First-principles data

[r2SCAN meta-GGA] L21 YbPd2Sn: D(EF) = 1.55 per eV per atom
[r2SCAN meta-GGA] Ca2IrCuN (space group P4/mmm): D(EF) = 0.37 per eV per atom